DFT results

Al5C3N (P63/mmc); r²SCAN, harmonic, at constant volume; harmonic heat capacity at 298 K by r2SCAN 145.8 J/(mol K)
RbSc(SeO3)2 (P63mc); r²SCAN, harmonic, at constant volume; harmonic heat capacity at 298 K by r2SCAN 195 J/(mol K)
YNb₂N₄ (Cmcm); r²SCAN, harmonic, at constant volume; harmonic heat capacity at 298 K by r2SCAN 133.0 J/(mol K)
HfZr₃C₂ (R3̄m); r²SCAN, harmonic, at constant volume; harmonic heat capacity at 298 K by r2SCAN 122.4 J/(mol K)
Sr2Hf7O16 (R-3); r²SCAN, harmonic, at constant volume; harmonic heat capacity at 298 K by r2SCAN 482 J/(mol K)
Ca₁₆Sn₁₅SiO₄₈ (P1̄); r²SCAN, harmonic, at constant volume; harmonic heat capacity at 298 K by r2SCAN 1560 J/(mol K)
Co₈NiPd (P4/m); r²SCAN, harmonic, at constant volume; harmonic heat capacity at 298 K by r2SCAN 231 J/(mol K)
ZnSiN2 (I-42d); r²SCAN, harmonic, at constant volume; harmonic heat capacity at 298 K by r2SCAN 62.4 J/(mol K)
CdSnGeSbP (P1), element: Cd; r²SCAN, harmonic, at constant volume; harmonic heat capacity at 298 K by r2SCAN 118.5 J/(mol K)
Ge₅Te₂S₈ (I4̄); r²SCAN, harmonic, at constant volume; harmonic heat capacity at 298 K by r2SCAN 336 J/(mol K)
Ti₆Fe₂₄AlSi₁₇ (Immm); r²SCAN, harmonic, at constant volume; harmonic heat capacity at 298 K by r2SCAN 994 J/(mol K)
TlAlAs₂ (I4̄2d); r²SCAN, harmonic, at constant volume; harmonic heat capacity at 298 K by r2SCAN 92.4 J/(mol K)